Computed values

| formula | space group | theory | remark | magnetic moment [μB/formula unit] |
|---|---|---|---|---|
| vanadium nickel sulfide (VNi₂S₆) | C2/m, No. 12 | rVV10 | another spin order may be lower | 1.06 |
| Rb8Tl11 | R-3c | r²SCAN | - | 0.78 |